crystal & space group & functional & electron DOS mass [m0] & hole density-of-states effective mass [m0] \\
\hline
orthorhombic SrSnO$_{3}$ & Pnma, No. 62 & r2SCAN, without spin-orbit coupling, at 300 K & 0.36 & 3.74 \\